cubic InN
functional: PBEsol
unit-cell volume: 123.4 Å³
number of atoms in the cell: 8

Ga8P3Sb5 (P3m1)
functional: PBEsol
unit-cell volume: 403.8 Å³
number of formula units Z: 1
volume per atom: 25.24 Å³

rock-salt KBr (Fm-3m)
functional: AM05
unit-cell volume: 296.2 Å³
number of atoms in the cell: 8

Ga5AlPNAs4 (Cm)
functional: PBEsol
unit-cell volume: 481.4 Å³
number of atoms in the cell: 24

MoKCs2BrCl5 (I4mm)
functional: PBEsol
unit-cell volume: 629.1 Å³
number of formula units Z: 2

AuSn2Sb2 (C222)
functional: r2SCAN
unit-cell volume (20 atoms): 528.6 Å³

Cu4Co (R-3m)
functional: r2SCAN
unit-cell volume (hexagonal axes): 170.2 Å³
number of atoms in the cell: 15
volume per atom: 11.35 Å³

NpCo2Ag2S6 (C2/m)
functional: r2SCAN
unit-cell volume: 399.3 Å³
number of atoms in the cell: 22
volume per atom: 18.15 Å³

ZnAgPd (I4mm)
functional: AM05
unit-cell volume (6 atoms): 88.58 Å³

BSiSbN4 (R3)
functional: MS0
unit-cell volume (hexagonal axes): 307.3 Å³
number of atoms in the cell: 21
volume per atom: 14.63 Å³

LuNi2B2C (I4/mmm)
functional: PBE+D3
unit-cell volume: 123.8 Å³
number of atoms in the cell: 12

TlScLi2S2Se2 (P1)
functional: HSE06
unit-cell volume (8 atoms): 200.0 Å³

CaSrTe2 (P4/mmm)
functional: PET-OMAD-S (machine-learned potential)
unit-cell volume: 135.0 Å³
number of atoms in the cell: 4
volume per atom: 33.74 Å³

HgMg5O6 (C2/m)
functional: BEEF-vdW
unit-cell volume: 258.0 Å³
number of atoms in the cell: 24

KAgNiO2 (Cccm)
functional: PBE+U
unit-cell volume: 639.6 Å³
number of formula units Z: 8

NiCo5Ir2Ge4 (Fmm2)
functional: SevenNet-0 (machine-learned potential)
unit-cell volume: 616.4 Å³
number of atoms in the cell: 48
volume per atom: 12.84 Å³

BiAgP2Se6 (R-3)
functional: HSE06
unit-cell volume (hexagonal axes, Z = 6): 1742 Å³

Al4InAs2Sb3 (Cm)
functional: r2SCAN-L
unit-cell volume: 550.4 Å³
number of formula units Z: 2

PtGa2Te2 (R-3m)
functional: r2SCAN
unit-cell volume (hexagonal axes): 371.8 Å³
number of atoms in the cell: 15
volume per atom: 24.79 Å³

Ga2Mg2O5 (P21/m)
functional: SevenNet-l3i5+D3(BJ) (machine-learned potential)
unit-cell volume (18 atoms): 216.3 Å³

Al5InP3Sb3 (P3m1)
functional: LDA
unit-cell volume: 297.0 Å³
number of atoms in the cell: 12

ZrTl2F6 (P-3m1)
functional: SevenNet-l3i5 (machine-learned potential)
unit-cell volume: 173.4 Å³
number of formula units Z: 1

CdSb6S8I4 (P-1)
functional: r2SCAN+rVV10
unit-cell volume (Z = 1): 546.2 Å³

Sc3AlIn2N6 (Cm)
functional: PBEsol
unit-cell volume (Z = 2): 267.8 Å³

W2S3I2Br2 (P1)
functional: rev-vdW-DF2
unit-cell volume (18 atoms): 525.2 Å³

RhCu5 (P4/mmm)
functional: r2SCAN+rVV10
unit-cell volume: 70.61 Å³
number of atoms in the cell: 6

Fe9Y4Ge2Si3 (R-3m)
functional: PBE
unit-cell volume (hexagonal axes): 813.2 Å³
number of atoms in the cell: 54
volume per atom: 15.06 Å³

Rb2TeI2Br4 (I4/m)
functional: r2SCAN+rVV10
unit-cell volume (Z = 2): 666.0 Å³
volume per atom: 37.00 Å³

Ga3Pt2 (C2/m)
functional: PET-OMat-S (machine-learned potential)
unit-cell volume: 170.5 Å³
number of formula units Z: 2

SnGe (P63/mmc)
functional: PET-OMat-S (machine-learned potential)
unit-cell volume: 101.5 Å³
number of formula units Z: 2

Nb4AgLaO12 (P2)
functional: r2SCAN
unit-cell volume: 485.3 Å³
number of atoms in the cell: 36

SnTiS2Se2 (C2/m)
functional: PBE+D3(BJ)
unit-cell volume (Z = 2): 266.0 Å³
volume per atom: 22.17 Å³